Simulation summary

WC predicts that TiMoN (I41md) has an electronic density of states near the Fermi level (within about 0.2 eV) of 0.772 states/eV per atom.
optB86b-vdW predicts that monoclinic ordered Sn0.4Ge0.6 (C2/m) has an electronic density of states near the Fermi level (within about 0.2 eV) of 0.051 states/eV per atom.
PBEsol predicts that Zr2PdSi2 (P4/mbm) (remark: doubtful: the average over energy may be far from the value at the Fermi level itself, and can even change the other way) has an electronic density of states near the Fermi level (within about 0.2 eV) of 0.406 states/eV per atom.
BEEF-vdW predicts that orthorhombic NbCuNi6 (Cmmm) (external pressure of 2 GPa) has an electronic density of states near the Fermi level (within about 0.2 eV) of 1.097 states/eV per atom.
WC predicts that cubic Sc3Au (Pm-3n) has an electronic density of states near the Fermi level (within about 0.2 eV) of 1.539 states/eV per atom.
SCAN gives trigonal CsMoSeO6 (P312) an electronic density of states near the Fermi level (within about 0.2 eV) of 0.184 states/eV per atom.
HISS+SOC predicts that cubic MgAgCuIn (F-43m) has an electronic density of states near the Fermi level (within about 0.2 eV) of 0.169 states/eV per atom and a mean Fermi velocity ⟨v_F⟩ of 16.32 10⁵ m/s.
r2SCAN predicts that cubic IrPtSi (F-43m) has an electronic density of states near the Fermi level (within about 0.2 eV) of 0.279 states/eV per atom, a mean Fermi velocity ⟨v_F⟩ of 11.15 10⁵ m/s, a Voigt–Reuss–Hill shear modulus of 99.50 GPa, a VRH-averaged elastic modulus E of 264.7 GPa, a C11 of 491.1 GPa and a C12 of 144.2 GPa.